Computed values

DFT (r2SCAN) gives Te5Se (P2/c, #13) a calculated band gap of 0.76 eV. DFT (r2SCAN) gives Sc4P2SeS (I-4m2, #119) an elastic constant (C11) of 234 GPa, an elastic constant (C12) of 35.7 GPa, an elastic constant (C13) of 34.8 GPa, an elastic constant (C33) of 206 GPa, an elastic constant (C44) of 53.5 GPa and an elastic constant (C66) of 56.4 GPa. DFT (LDA) gives PbSiP2 (P3m1, #156) (biaxial ε∥ = -3%, (0001) plane) a density of states within about 0.2 eV of the Fermi level of 0.170 states/eV per atom and a mean Fermi velocity of 3.063 10⁵ m/s. r²SCAN+U gives Ni2ScSbO6 (R3, #146) a field gradient Vzz (Sc) of 0.99 ×10²¹ V/m², a field gradient's asymmetry (Sc) of 0.00, a quadrupole coupling size (Sc) of 5.28 MHz, a highest NQR line (Sc) of 1.13 MHz, a field gradient Vzz (Sb) of 1.32 ×10²¹ V/m² and a field gradient's asymmetry (Sb) of 0.00. DFT (r2SCAN) gives TiNb6Mn2 (C2/m, #12) a nearest neighbours (Nb–Nb) of 2.72 Å and a nearest neighbours (Ti–Mn) of 2.78 Å. DFT-PBEsol gives Co4PdFe (Pmm2, #25) a magnetic moment of 1.61 μB per atom. DFT (r2SCAN) gives Ti2CrRu (P4/mmm, #123) a mean Bader basin volume (Ti) of 10.2 Å³, a mean Bader basin volume (Cr) of 17.1 Å³ and a mean Bader basin volume (Ru) of 20.5 Å³. DFT (r2SCAN) gives Li6MoN4 (P42/nmc) a r2SCAN gap without the coupling of 3.09 eV. r²SCAN with HSE06's shift predicts that amorphous Zr17Y10.1La6.5Hf2.5O63.9 (remark: a learned potential made the glass) has a calculated Tauc gap of 5.266 eV and a refractive index at 633 nm of 2.088. r²SCAN+rVV10 shifted to the HSE06 gap predicts that ε-MoO3 has a refractive index at long wavelengths of 2.32, an electronic permittivity of 5.39, a refractive index at 589 nm of 2.41, a birefringence at long wavelengths of 0.243, a birefringence at 589 nm of 0.277 and a Abbe number of 20. Measurements on MoO3 (Pnma) find a refractive index of 2.3 and an electronic permittivity of 5.7. TM predicts that Nb6InSn (Pm-3) (1 + 1 superlattice) (remark: doubtful: it includes the strain energy of another functional's geometry) has a formation energy of -0.18 eV per atom. SCAN+rVV10 predicts that Zr3Se4Te2 (P-3m1) has a volume of 27.5 Å³ per atom. r²SCAN+U predicts that CoTi4(PO4)6 (R-3, #148) (at T = 600 K) has a lattice thermal conductivity (a) of 1.9 W/(m K), a lattice thermal conductivity (b) of 1.9 W/(m K) and a lattice thermal conductivity (c) of 1.5 W/(m K). DFT (r2SCAN) predicts that MnRhPtSn (F-43m) has a formation energy of -0.52 eV per atom. DFT (r2SCAN) predicts that TiVAs2 (P-3m1) has a quadrupole coupling size (V) of 2.57 MHz, a highest NQR line (V) of 0.550 MHz, a field gradient Vzz (As) of 1.29 ×10²¹ V/m², a field gradient's asymmetry (As) of 0.30, a quadrupole coupling size (As) of 9.67 MHz and a highest NQR line (As) of 4.91 MHz. r²SCAN+rVV10 predicts that C10H12N2O7 (P1, #1) has a formation energy of -0.55 eV per atom.